Ga32In4N36 doped with carbon; VASP (PBE); defect energy level relative to the valence band maximum: 0.3638 eV; log10 of the capture coefficient for holes: -5.19 cm³/s; DLTS peak temperature T_m: 156 K; radiative electron-capture coefficient C_n: 1.41 10⁻¹³ cm³/s
Ba center in 20-nm-thick Ga23In13N36; HSE06 with charge correction; defect energy level relative to the valence band maximum: 1.032 eV